Calculated properties

According to r2SCAN, Cr3Rh5 (space group Amm2, No. 38) has a magnetisation of 0.19 T and a spin polarisation at Fermi level of 10 %.

According to r2SCAN, a NiSi/N-terminated diamond (111) Schottky contact has an interface energy of 5.22 J/m².

At the r2SCAN level, Ba3Mg2In (space group Cmmm, No. 65) shows a resistivity times mean free path along worst axis of 28.7 ×10⁻¹⁶ Ω m².

At the r2SCAN+rVV10 level, C4H16I4N2O2Sn (space group P21/c) shows a field gradient Vzz (N) of 1.46 ×10²¹ V/m², a field gradient's asymmetry (N) of 0.70, a quadrupole coupling size (N) of 0.722 MHz, a highest NQR line (N) of 0.667 MHz, a field gradient Vzz (Sn) of -5.13 ×10²¹ V/m² and a field gradient's asymmetry (Sn) of 0.15.

At the r2SCAN level, TaBe2 (space group Fd-3m) shows a shear modulus of 134 GPa, a Young's modulus of 319 GPa, a Poisson ratio of 0.19, a density of 9.59 g/cm³, a hydrostatic bulk modulus of 174 GPa and a universal anisotropy index of 0.02. Measurements on TaBe2 (Fd-3m) find a density of 9.577 g/cm³ (X-ray density).

At the r2SCAN+rVV10 with HSE06 band edges level, a Pb3O4 (100)/Si (111) heterostructure, coincidence cell 2 shows a valence offset (film less substrate) of -1.29 eV and a conduction offset (film less substrate) of -0.661 eV.

At the vdW-DF3-opt2 level, half-Heusler TiCoSb (space group F-43m, No. 216) shows an elastic constant C33 of 271 GPa, an elastic constant C44 of 69.0 GPa and an elastic constant C66 of 69.0 GPa.

At the HSE06 level, AlOCl (space group Pca2_1, No. 29) shows a computed least direct gap of 5.62 eV and a computed band gap with spin-orbit coupling of 5.61 eV.

According to r2SCAN+rVV10, Nb3SeBr7 (space group P3m1, No. 156) has a rms displacement along one axis at 298 K (Nb) of 0.090 Å, a rms displacement along one axis at 298 K (Se) of 0.096 Å and a rms displacement along one axis at 298 K (Br) of 0.108 Å.

According to r2SCAN, La4Pd5Pt2 (space group P2/m, No. 10) has a states at the Fermi level of 0.52 per eV per atom.

At the r2SCAN+rVV10 level, Ta2PdSe2S4 (space group C2/m, No. 12) (at 600 K) shows a median free path (heat carriers) of 54 nm, a median speed (heat carriers) of 2.8 km/s and a median lifetime (heat carriers) of 17 ps.

At the r2SCAN+rVV10 level, Ba4US6 (space group R-3c, No. 167) shows a hole mass (in the ab plane) of 22 m_e and a hole mass (along c) of 37 m_e.